Ti3Pd13 [P-6m2]; EAM (force field); volume of the conventional unit cell (Z = 1) 248.1 Å³; volume per atom 15.50 Å³
SnNa6Br8 [Fm-3m]; HSE06; volume of the conventional unit cell 1762 Å³; number of atoms in the cell 60
FePb2TaO6 [C2/m]; PET-OMat-S (machine-learned potential); volume of the conventional unit cell (20 atoms) 260.6 Å³
spinel Ni2ZnO4; SevenNet-0 (machine-learned potential); volume of the conventional unit cell 579.2 Å³; number of formula units Z 8; volume per atom 10.34 Å³
PaHgSrCl6 [P-31c]; r²SCAN+rVV10; volume of the conventional unit cell 647.5 Å³; number of atoms in the cell 18; volume per atom 35.97 Å³
Si4GeSn3 [Pmm2]; PET-OMAD-S (machine-learned potential); volume of the conventional unit cell 201.8 Å³; number of atoms in the cell 8
KTiO(BO3) [P3]; r2SCAN; volume of the conventional unit cell (7 atoms) 91.21 Å³
Ti3ReO [Cmcm]; r2SCAN; volume of the conventional unit cell 273.4 Å³; number of formula units Z 4; volume per atom 13.67 Å³
GaMgSc [P6_3/mmc]; r2SCAN; volume of the conventional unit cell 117.4 Å³; number of atoms in the cell 6
Sn4Cr3PbO12 [Im-3]; PBE+U; volume of the conventional unit cell (40 atoms) 494.4 Å³; volume per atom 12.36 Å³
ReCs3O5 [P2_12_12_1]; r²SCAN0; volume of the conventional unit cell 909.7 Å³; number of formula units Z 4
Sc3AlN4 [Pm]; r2SCAN; volume of the conventional unit cell 100.6 Å³; number of formula units Z 1; volume per atom 12.58 Å³
PtIrBaO6 [P312]; LDA (remark: doubtful); volume of the conventional unit cell (9 atoms) 130.5 Å³
CdAg2GeTe2Se2 [C2]; r²SCANh; volume of the conventional unit cell (16 atoms) 465.0 Å³
VSn2O5 [P2_1/c]; r²SCAN+U+rVV10; volume of the conventional unit cell 410.6 Å³; number of atoms in the cell 32
SnGeO4 [P2_1/c]; SevenNet-l3i5 (machine-learned potential); volume of the conventional unit cell (12 atoms) 122.8 Å³
PuK3Rb3Br8 [R-3m]; r²SCAN+rVV10; volume of the conventional unit cell (hexagonal axes, Z = 3) 1777 Å³; volume per atom 39.48 Å³
SiGe3 [P-4m2]; PBEsol; volume of the conventional unit cell 88.70 Å³; number of formula units Z 1
MnFeO2 [C2/m]; r²SCAN+U; volume of the conventional unit cell 84.56 Å³; number of atoms in the cell 8; volume per atom 10.57 Å³
AlGa2Ca8 [Immm]; r2SCAN; volume of the conventional unit cell (22 atoms) 670.8 Å³; volume per atom 30.49 Å³
VHSe2 [R3m]; r²SCAN+rVV10; volume of the conventional unit cell (hexagonal axes, 12 atoms) 181.3 Å³
BePtLaO [P4/nmm]; PBEsol; volume of the conventional unit cell 133.7 Å³; number of formula units Z 2; volume per atom 16.71 Å³
TlRb2SbO4 [Imm2]; mBEEF; volume of the conventional unit cell (Z = 2) 373.8 Å³
Ge2ZrTiO6 [P4mm]; LDA; volume of the conventional unit cell 124.7 Å³; number of formula units Z 1
hexaindium heptasulfide [P2_1/m]; PBEsol; volume of the conventional unit cell (26 atoms) 586.6 Å³
MoRu2Ge2Si4 [Cm]; PBEsol; volume of the conventional unit cell (18 atoms) 257.5 Å³
ZnMgTe2 [P-4m2]; LDA; volume of the conventional unit cell 118.4 Å³; number of atoms in the cell 4
La2SiAs [Cmcm]; r²SCAN+rVV10; volume of the conventional unit cell 449.3 Å³; number of atoms in the cell 16; volume per atom 28.08 Å³
Pd6ScMg [P4/mmm]; PBEsol; volume of the conventional unit cell 120.9 Å³; number of formula units Z 1; volume per atom 15.12 Å³
AlInSb2 [Ima2]; PBE; volume of the conventional unit cell (32 atoms) 1068 Å³
AlZnNi3Ca [P2/m]; r2SCAN; volume of the conventional unit cell 88.44 Å³; number of formula units Z 1; volume per atom 14.74 Å³
CoCrSr2O6 [P4/mmm]; PBEsol; volume of the conventional unit cell 108.3 Å³; number of formula units Z 1; volume per atom 10.83 Å³